Computed values

Formula  Space group  Method  Result
AuCAs  Pm, No. 6  r2SCAN+rVV10  cell volume 1171 Å³; number of atoms in the cell 72
Pt2Co2Ga3Al3  Pm  DFT (LDA)  cell volume 142.2 Å³; number of atoms in the cell 10
CaRhSi  P4/nmm  DFT-PBEsol  cell volume 114.8 Å³; number of formula units Z 2
Cd2Mg3O5  I4/mmm, No. 139  PET-OMAD-S (machine-learned potential)  cell volume 222.8 Å³; number of formula units Z 2
TaAs  I41md, No. 109  DFT-r2SCAN  cell volume (Z = 4) 138.9 Å³
Si3C5  P-43m, No. 215  DFT-PBEsol  cell volume 74.25 Å³; number of atoms in the cell 8
Ru5WN3  P3m1, No. 156  r2SCAN+SOC  cell volume 101.1 Å³; number of formula units Z 1; volume per atom 11.23 Å³
SnRuCo2  Fm-3m, No. 225  PET-OMat-S (machine-learned potential)  cell volume 224.0 Å³; number of atoms in the cell 16
GaBiLu2S6  P21/m, No. 11  r2SCAN+rVV10  cell volume (Z = 2) 482.6 Å³
MgAg14Al  Amm2  DFT-r2SCAN  cell volume 551.0 Å³; number of atoms in the cell 32
ZnMnTi2O6  R3  DFT-r2SCAN  cell volume (hexagonal axes) 315.9 Å³; number of formula units Z 3
Al8NiAg7Te15I  P1, No. 1  HSEsol  cell volume 936.0 Å³; number of atoms in the cell 32